DFT results

Compound  Space group  Functional  Remark  Result
Mn<sub>2</sub>HfTeO<sub>8</sub>  Cmmm  MACE-MPA-0 (machine-learned potential)  doubtful: it relaxed to a cell whose proportions differ from the given one's by over 8%  bulk modulus 147 GPa
SrCrP<sub>2</sub>O<sub>7</sub>  P2<sub>1</sub>/c  HSE06  -  sizes of the largest moments within atomic spheres (Cr) 3.10 μB
ZrRh2Cu  P4/mmm  r2SCAN  -  interband ε2 (0.5 eV) 27; interband ε2 (0.75 eV) 24; interband ε2 (1 eV) 27; interband ε2 (1.25 eV) 17; interband ε2 (1.5 eV) 15; interband ε2 (2 eV) 27
LaCo<sub>2</sub>SiC  Cmcm  r2SCAN  -  states at the Fermi level per eV per atom of its element (La 5d) 0.22; states at the Fermi level per eV per atom of its element (La 4f) 0.043; states at the Fermi level per eV per atom of its element (Co 3d) 0.50; states at the Fermi level per eV per atom of its element (Si 3p) 0.13; states at the Fermi level per eV per atom of its element (C 2p) 0.17